First-principles data

formula & space group & method & result \\
\hline
Tl3AgTe2 & P21/c & DFT-HSE06 & computed smallest valence-to-conduction band separation at the same k-point 1.14 eV; computed band gap with SOC 0.71 eV; computed E$_{g}$^dir (with SOC) 0.84 eV \\
FeAuCl5 & P-1 & r2SCAN+U+rVV10 & Fe-site V$_{zz}$ 7.65 ×10²¹ V/m²; EFG asymmetry parameter η at the Fe site 0.64 \\
KSbBr$_{4}$ & C2/c & r2SCAN+rVV10 & electron effective mass m$_{e}$* at 4° to [10$\bar{1}$] 1.1 m0; electron effective mass along the b axis 1.8 m0; electron effective mass m$_{e}$* at 8° to [101] 6.8 m0 \\
Ti$_{3}$SiB & Cmcm & DFT-r2SCAN & electronic density of states near the Fermi level (within about 0.2 eV) 0.642 states/eV per atom; G$_{H}$ 70.42 GPa; E$_{Hill}$ 182.9 GPa; Poisson's ratio (Voigt–Reuss–Hill average) 0.298; longitudinal wave velocity of the polycrystalline aggregate 7.569 km/s; transverse acoustic velocity v$_{T}$ in polycrystalline form 4.057 km/s \\